First-principles data

orthorhombic BaPt5In2 in Pnnm, No. 58 by PET-MAD, harmonic, at constant volume, on a structure that the potential relaxed and DFT didn't -> harmonic phonon heat capacity at 298 K calculated with a machine-learned potential 195.2 J/(mol K)
rhombohedral SrNi3Sb3 in R-3c, No. 167, element: Sr by a learned potential, harmonic, at constant volume, without any electrons' part, on a structure that the potential relaxed and DFT didn't -> harmonic phonon heat capacity at 298 K calculated with a machine-learned potential 167.3 J/(mol K)
Sr2LaGaS5 in P21/c by PET-MAD, harmonic, at constant volume, on a structure that the potential relaxed and DFT didn't -> harmonic phonon heat capacity at 298 K calculated with a machine-learned potential 208.8 J/(mol K)
YRhTiO5 in Pbam by PET-MAD, harmonic, at constant volume, on a structure that the potential relaxed and DFT didn't -> harmonic phonon heat capacity at 298 K calculated with a machine-learned potential 150.4 J/(mol K)
monoclinic ZnAl3O5 in P2_1/c, No. 14 by PET-MAD, harmonic, at constant volume, on a structure that the potential relaxed and DFT didn't -> harmonic phonon heat capacity at 298 K calculated with a machine-learned potential 152.1 J/(mol K)
hexagonal vanadium diboride (VB2), element: V by a learned potential, harmonic, at constant volume, without any electrons' part, on a structure that the potential relaxed and DFT didn't -> harmonic phonon heat capacity at 298 K calculated with a machine-learned potential 44.1 J/(mol K) [experiment: heat capacity = 46.98 J/(mol K) (AlB2 type)]
monoclinic GdIn3O6 in P2_1/c, No. 14 by PET-OMat, harmonic, at constant volume, on a structure that the potential relaxed and DFT didn't -> harmonic phonon heat capacity at 298 K calculated with a machine-learned potential 207 J/(mol K)
tetragonal WSiO5 in P4/n, No. 85 by a learned potential, harmonic, at constant volume, without any electrons' part, on a structure that the potential relaxed and DFT didn't -> harmonic phonon heat capacity at 298 K calculated with a machine-learned potential 114.1 J/(mol K)
tetragonal Hf3GeO8 in I-42m, No. 121 by a learned potential, harmonic, at constant volume, without any electrons' part, on a structure that the potential relaxed and DFT didn't -> harmonic phonon heat capacity at 298 K calculated with a machine-learned potential 217 J/(mol K)
trigonal KCaBiCl6 in P-31c, No. 163 by a learned potential, harmonic, at constant volume, without any electrons' part, on a structure that the potential relaxed and DFT didn't -> harmonic phonon heat capacity at 298 K calculated with a machine-learned potential 214.2 J/(mol K)
Sr24MnHf3O32 in Pm-3m by a learned potential, harmonic, at constant volume, without any electrons' part, on a structure that the potential relaxed and DFT didn't -> harmonic phonon heat capacity at 298 K calculated with a machine-learned potential 1284 J/(mol K)
tetragonal CaTi2NbIn2 in P4/mmm, No. 123 by a learned potential, harmonic, at constant volume, without any electrons' part, on a structure that the potential relaxed and DFT didn't -> harmonic phonon heat capacity at 298 K calculated with a machine-learned potential 142.2 J/(mol K)
monoclinic YScF6 in P2_1/m, No. 11 by PET-MAD, harmonic, at constant volume, on a structure that the potential relaxed and DFT didn't -> harmonic phonon heat capacity at 298 K calculated with a machine-learned potential 168.0 J/(mol K)
hexagonal Ti7Ge in P-6m2, No. 187 by PET-OMat, harmonic, at constant volume, on a structure that the potential relaxed and DFT didn't -> harmonic phonon heat capacity at 298 K calculated with a machine-learned potential 185.6 J/(mol K)
HfInGa2 in I4/mmm by PET-MAD, harmonic, at constant volume, on a structure that the potential relaxed and DFT didn't -> harmonic phonon heat capacity at 298 K calculated with a machine-learned potential 96.4 J/(mol K)
monoclinic GeTeSe4 in P2_1/m, No. 11 by PET-MAD, harmonic, at constant volume, on a structure that the potential relaxed and DFT didn't -> harmonic phonon heat capacity at 298 K calculated with a machine-learned potential 143.4 J/(mol K)
tetragonal ZrTa3C4 in I4/mmm, No. 139, element: Ta by a learned potential, harmonic, at constant volume, without any electrons' part, on a structure that the potential relaxed and DFT didn't -> harmonic phonon heat capacity at 298 K calculated with a machine-learned potential 145.6 J/(mol K)
Nb4Si in P4/nbm by PET-MAD, harmonic, at constant volume, on a structure that the potential relaxed and DFT didn't -> harmonic phonon heat capacity at 298 K calculated with a machine-learned potential 115.0 J/(mol K)
tetragonal Hf3Ir in I-42m, No. 121 by a learned potential, harmonic, at constant volume, without any electrons' part, on a structure that the potential relaxed and DFT didn't -> harmonic phonon heat capacity at 298 K calculated with a machine-learned potential 97.6 J/(mol K)
Y2Mn2O5 in Pnnm by PET-OMat, harmonic, at constant volume, on a structure that the potential relaxed and DFT didn't -> harmonic phonon heat capacity at 298 K calculated with a machine-learned potential 188.1 J/(mol K)
monoclinic NiSi2O5 in P2/c, No. 13 by PET-OMat, harmonic, at constant volume, on a structure that the potential relaxed and DFT didn't -> harmonic phonon heat capacity at 298 K calculated with a machine-learned potential 130.4 J/(mol K)
orthorhombic NiAl8Ge in Pmmm, No. 47 by a learned potential, harmonic, at constant volume, on a structure that the potential relaxed and DFT didn't -> harmonic phonon heat capacity at 298 K calculated with a machine-learned potential 228 J/(mol K)
trigonal ordered FeSn0.5Ge0.5 in P3m1, No. 156 by PET-OMat, harmonic, at constant volume, on a structure that the potential relaxed and DFT didn't -> harmonic phonon heat capacity at 298 K calculated with a machine-learned potential 46.8 J/(mol K)
monoclinic K2Na2SrFe3P4O16 in P2_1/c, No. 14 by a learned potential, harmonic, at constant volume, without any electrons' part, on a structure that the potential relaxed and DFT didn't -> harmonic phonon heat capacity at 298 K calculated with a machine-learned potential 493 J/(mol K)